formula	space group	system	method	remark	surface energy [J/m2]
stannite Cu₂BeSnS₄ (0 0 1) surface	-	outermost layer a half-occupied layer of Cu, subsurface 2 S	r2SCAN	-	0.52
strontium zinc nitride (Sr₆Zn₂N)	P2₁/c	(1 0 2̄) face, outermost layer Sr, subsurface Sr and Zn	r2SCAN	-	0.48
erbium iridium phosphide (ErIrP)	Pnma	(0 0 1) face	r2SCAN	-	1.34
δ-AuSn (0001) surface	P6₃/mmc	outermost layer a half-occupied layer of Sn, subsurface Au	r2SCAN	-	0.84
intermetallic ScNiPt₆ (1 1 0) surface	Fm3̄m	-	r2SCAN	-	1.99
HfTiMoCu	P4mm	(110) surface, 6.9 Å film	r2SCAN	-	2.12
thorium gold bismuth arsenide (Th₄AuBi₂As)	P4/mmm	(1 1 3) face	r²SCAN+rVV10	-	1.04
intermetallic HfPdAu₂ (1 0 0) surface	Pmmn	-	r2SCAN	-	1.48
intermetallic TbFe₆Sn₄ (022̄1) surface	R3̄m	-	r2SCAN	-	1.01
intermetallic CrRh₃ (1 1 0) surface	Pm3̄m	-	r2SCAN	-	2.50
magnesium beryllium sulfide (MgBeS₂)	I4̄2d	(1 0 1) face	r2SCAN	-	0.78
barium gold sulfide (BaAu₂S₂)	I4₁/amd	(1 0 3) face, outermost layer a half-occupied layer of Au, subsurface S	r²SCAN+rVV10	-	0.57
lanthanum nickel oxide (LaNiO₃)	C2/c	(0 1 0) face, 10.9 Å thin film	r2SCAN	doubtful	1.29
barium cyanamide (1 1 2) surface	I4/mcm	-	r2SCAN	-	0.50
thallium manganese fluoride (Tl₂Mn₃F₈)	R3̄m	(0001) face	r²SCAN+U	-	0.07
CdGaSbTe (1 1 0) surface	Pca2₁	-	r²SCAN+rVV10	-	0.46
intermetallic Y₅NiAu₄ (1 0 1) surface	P4/mmm	10.3 Å thin film	r²SCAN+rVV10	-	1.46
ordered In₀.₈Ga₀.₂As₀.₄Sb₀.₆ (1 0 0) surface	Imm2	8.9 Å thin film	r²SCAN+D3(BJ)	doubtful: it includes the strain energy of another functional's geometry	0.55
Hf(SeO3)2	P21/c	(011) surface, ending in O over Se and O	r2SCAN	-	0.63
magnesium ruthenium antimonide (MgRu₂Sb)	Fm3̄m	(1 1 0) face	r2SCAN	-	1.72
MnAl₇Nb₈O₃₁F (2 0 3̄) surface	Cm	-	r2SCAN	may be polar	1.06
rhodium tin arsenide (Rh₂SnAs)	P2₁/c	(2 1 0) face	r2SCAN	-	1.26
radium magnesium sulfide (RaMg₂S₃)	Immm	(0 1 0) face, 7.8 Å thin film	PBEsol	-	0.51
Sr₂Cu₂CoO₂S₂ (1 0 3) surface	I4/mmm	-	r2SCAN	-	0.77
potassium barium phosphide (KBaP)	P6̄2m	(112̄1) face	r2SCAN	may be polar	0.40
thallium niobium selenide (TlNbSe₃)	Pnma	(1 0 3) face	r²SCAN+rVV10	-	0.39
Nb5Tc3O23	R3	(0001) surface	r2SCAN	-	0.09
ordered In₀.₇₅Al₀.₂₅P (1 1 0) surface	P4̄3m	-	r2SCAN	-	0.79
MnNb2Se4	C2/m	(100) surface, ending in half a plane of Mn over Se	r2SCAN	-	0.57
Nb10V14GaSn7H2	Cmmm	(001) surface	PBEsol	-	2.00
magnesium nickel arsenide (MgNi₆As₄)	P6̄m2	(112̄1) face, spin-restricted	r2SCAN	-	0.92
intermetallic Tb₂Al (0 1 0) surface	Pnma	-	r2SCAN	-	1.16